With r2SCAN+rVV10 shifted to the HSE06 gap, we obtain for YInTe2 [R3m, no. 160] a refractive index at 589 nm (across c) of 3.96 and a refractive index at 589 nm (along c) of 4.99.
Calculations on a (10-11)-oriented WCo3 surface [P-6m2, no. 187] (outermost layer Co, subsurface W and, on the other side, outermost layer Co, subsurface Co and W) with r2SCAN yield a mean surface energy of 2.24 J/m² and a mean tensile surface stress averaged over directions of 2.6 N/m.
With r2SCAN, we obtain for ordered Hf0.5Zr1.5Sb [P-4m2, no. 115] a bulk modulus of 117 GPa.
Calculations on VAu4 [C2/m, no. 12] with PET-OMat-S (machine-learned potential) yield a volume of 17.1 Å³ per atom.
With r2SCAN, we obtain for CsRbPbSi [I41/a, no. 88] (temperature: 300) a lattice thermal conductivity in its best direction at 300 K by the Boltzmann equation in r2SCAN of 0.25 W/(m K), a mean lattice thermal conductivity with one isotope of each element at 300 K by the Boltzmann equation in r2SCAN of 0.24 W/(m K), a share of the heat-carrying phonons' scattering that is by four-phonon collisions at 300 K by the Boltzmann equation in r2SCAN of 7.7 %, a free path beyond which half of the heat is carried at 300 K by the Boltzmann equation in r2SCAN of 19.1 nm, a lattice thermal conductivity along a at 300 K by the Boltzmann equation in r2SCAN of 0.25 W/(m K) and a lattice thermal conductivity along b at 300 K by the Boltzmann equation in r2SCAN of 0.25 W/(m K).
Calculations on KAgC2 [P4/mmm, no. 123] with PBE0 yield a lowest optical phonon at the zone centre (negative if imaginary) of 66.69 cm⁻¹.
Calculations on C4H4CuN3O3 [Pnma, no. 62] with r2SCAN+rVV10 yield a mean Bader charge (Cu) of 0.84 e, a mean Bader charge (C) of 0.52 e, a mean Bader charge (O) of -0.57 e, a mean Bader charge (N) of -0.58 e and a mean Bader charge (H) of 0.13 e.
Calculations on GeSb6Te10 [R-3m, no. 166] with r2SCAN+rVV10 yield a computed band gap of 0.31 eV.
Calculations on Hf2AgGa3 [Cm] with r2SCAN yield an interband ε2 (3 eV) of 16 and an interband ε2 (5 eV) of 14.
Calculations on BaZrN2 [P4/nmm, no. 129] (+3% uniaxial strain along [001], other dimensions held) with r2SCAN+rVV10 yield a hole mass (harmonic mean over directions) of 0.545 m_e, an energy relative to the unstrained cell of 6.238 meV/atom and a uniaxial stress, positive in tension of 3.782 GPa.
Calculations on LaCoNi4 [Cmmm, no. 65] (j: 1.25, double counting: fixed, bands: r2scan, kelvin: 600) with r2SCAN+DMFT at 600 K with J = 1.25 eV and a fixed double counting, paramagnetic, with an assumed rate for phonons yield a paramagnet's resistivity at 600 K by DMFT of 79.6 μΩ cm.
Calculations on MnNiSi2 [P21, no. 4] with r2SCAN yield a bulk modulus of 185 GPa.